Simulation summary

At the PET-OMat-S+D3(BJ) (machine-learned potential) level, BiSbSe3 (space group No. 160) shows a unit cell volume (hexagonal axes) of 410.7 Å³ and a number of formula units Z of 3.

At the DFT-r2SCAN level, InAl4BAs6 (space group No. 156) shows a volume of the unit cell of 267.8 Å³ and a number of formula units Z of 1.

According to MS0, Ba2HgSe2F2 (space group No. 115) has a volume of the conventional unit cell (Z = 1) of 175.9 Å³.

At the MS2 level, aluminum trichloride (space group No. 12) shows a volume of the conventional unit cell (16 atoms) of 386.4 Å³.